First-principles data

PBEsol with spin–orbit coupling run on TiP-type HfAs finished: Tc assuming an effective Coulomb repulsion μ* of 0.10 = 0.00 K, Tc assuming an effective Coulomb repulsion μ* of 0.16 = 0.00 K
r2SCAN run on C15 LaPt2 finished: Tc assuming an effective Coulomb repulsion μ* of 0.10 = 0.00 K, Tc assuming an effective Coulomb repulsion μ* of 0.16 = 0.00 K
PBEsol with spin–orbit coupling run on tetragonal MgTa3Ru4 (space group No. 139) finished: Tc assuming an effective Coulomb repulsion μ* of 0.10 = 0.85 K, Tc assuming an effective Coulomb repulsion μ* of 0.16 = 0.12 K
r2SCAN run on rhombohedral Nb2GaC (space group No. 160) finished: Tc assuming an effective Coulomb repulsion μ* of 0.10 = 1.2 K, Tc assuming an effective Coulomb repulsion μ* of 0.16 = 0.21 K
r2SCAN run on cubic Ba3Nb4O12 (space group No. 229) finished: Tc assuming an effective Coulomb repulsion μ* of 0.10 = 0.00 K, Tc assuming an effective Coulomb repulsion μ* of 0.16 = 0.00 K